Calculated properties

r2SCAN+rVV10 gives triclinic (C6H8N2)(C6Br2F4) (#2) an elastic constant C45 of 5.9 GPa, an elastic constant C46 of 3.6 GPa and an elastic constant C56 of 0.7 GPa.